{"compound": "Hg4Mg3Se2Te5", "space_group": "R3m", "method": "PET-OMAD-S (machine-learned potential)", "bulk modulus [GPa]": 40}
{"compound": "GaSc₄N₅", "space_group": "I4/m, No. 87", "method": "r2SCAN", "bulk modulus [GPa]": 213}
{"compound": "Ti₂RhGa", "space_group": "P4/mmm, No. 123", "method": "r2SCAN", "bulk modulus [GPa]": 154}
{"compound": "YbPb", "space_group": "P4/mmm", "method": "r2SCAN", "bulk modulus [GPa]": 46}
{"compound": "SnMoO₂", "space_group": "P2/c, No. 13", "method": "r2SCAN+U", "bulk modulus [GPa]": 125}
{"compound": "MoAlP", "space_group": "I4mm", "method": "r2SCAN", "bulk modulus [GPa]": 178}
{"compound": "Sc₅Sn₄", "space_group": "C2/m, No. 12", "method": "PET-MAD-S 1.6 (machine-learned potential)", "bulk modulus [GPa]": 71}
{"compound": "Sr2Ag5Zn4", "space_group": "Fmmm", "method": "r2SCAN", "bulk modulus [GPa]": 61}